First-principles data

MgPbSeS (I41md) / GGA-PBEsol / volume of the conventional unit cell (Z = 4): 374.9 Å³
LaMgAgP2 (P3m1, No. 156) / r²SCAN+rVV10 / volume of the conventional unit cell: 109.4 Å³ / number of atoms in the cell: 5
Y2ZrPd3Al3 (Amm2) / r²SCAN / volume of the conventional unit cell (Z = 2): 344.5 Å³
In2AlP2Sb (I-4m2, No. 119) / LDA / volume of the conventional unit cell: 307.8 Å³ / number of atoms in the cell: 12 / volume per atom: 25.65 Å³
Hf6Zr8N19 (C2/m, No. 12) / r²SCAN / volume of the conventional unit cell: 887.7 Å³ / number of formula units Z: 2 / volume per atom: 13.45 Å³
ordered Ca0.5Sr0.5ZrO3 (P4/mmm, No. 123) / GGA-PBE / volume of the conventional unit cell: 143.6 Å³ / number of atoms in the cell: 10
In6P2As3Sb (Cm, No. 8) / GGA-PBEsol / volume of the conventional unit cell: 677.1 Å³ / number of formula units Z: 2
CuHfF6 (I4/mmm, No. 139) / r²SCAN+U / volume of the conventional unit cell: 257.3 Å³ / number of atoms in the cell: 16
HfSnPtS6 (P-31c, No. 163) / rev-vdW-DF2 / volume of the conventional unit cell (18 atoms): 395.6 Å³
Lu2Ni2Sn (Immm) / r²SCAN / volume of the conventional unit cell: 186.5 Å³ / number of atoms in the cell: 10
CsCrTa2O7 (Pmc21, No. 26) / PBE+U / volume of the conventional unit cell: 321.9 Å³ / number of formula units Z: 2
Tm3Co6Hg2 (Im-3m) / GGA-PBE / volume of the conventional unit cell: 756.4 Å³ / number of atoms in the cell: 44 / volume per atom: 17.19 Å³
MgTi3Pt4 (R-3m, No. 166) / r²SCAN / volume of the conventional unit cell (hexagonal axes): 385.4 Å³ / number of formula units Z: 3
Mn3Ga2Ge (Amm2, No. 38) / r²SCAN / volume of the conventional unit cell: 194.8 Å³ / number of formula units Z: 2 / volume per atom: 16.23 Å³
Sr2Cu2ZnO2Te2 (I4/mmm) / r²SCAN / volume of the conventional unit cell: 339.3 Å³ / number of formula units Z: 2
AgCu3O4 (Pmmm, No. 47) / r²SCAN / volume of the conventional unit cell (8 atoms): 94.80 Å³